Calculated properties

stannite Cu$_2$CdSiTe$_4$
functional: AMSET without the carriers' screening of phonons (r2SCAN's bands fitted to HSE06's, with spin-orbit coupling)
Fröhlich scattering fraction for holes in the impurity-free crystal at 600 K: 91 %
p-type power factor anisotropy at 600 K (AMSET, best-axis peak over worst-axis value at the same doping): 1.1
(S²σ)_max for hole doping along the highest-PF axis (AMSET, T = 600 K): 26.9 μW/(cm K²)
σ (p = 10¹⁹ cm⁻³, 600 K, AMSET): 106 S/cm
hole drift mobility μ computed using AMSET at a carrier density of 10¹⁹ cm⁻³ and 600 K: 66 cm² V⁻¹ s⁻¹

calcium iodide (P-3m1, #164)
functional: AMSET without the carriers' screening of phonons (r2SCAN's bands fitted to HSE06's, with spin-orbit coupling)
Fröhlich scattering fraction for holes in the impurity-free crystal at 600 K: 96 %
p-type power factor anisotropy at 600 K (AMSET, best-axis peak over worst-axis value at the same doping): 1.9
(S²σ)_max for hole doping along the highest-PF axis (AMSET, T = 600 K): 4.2 μW/(cm K²)
σ (p = 10¹⁹ cm⁻³, 600 K, AMSET): 8 S/cm
hole drift mobility μ computed using AMSET at a carrier density of 10¹⁹ cm⁻³ and 600 K: 5 cm² V⁻¹ s⁻¹